Calculated properties

| formula | symmetry | case | functional | lattice thermal conductivity along the a axis within a single 100 nm grain [W/(m·K)] | intragranular κ_lat along the b axis (grain size 100 nm) [W/(m·K)] | κL along c in a single 100 nm grain [W/(m·K)] |
|---|---|---|---|---|---|---|
| B2SO6 | Ibam | at 600 K | r2SCAN | 4.1 | 3.6 | 5.0 |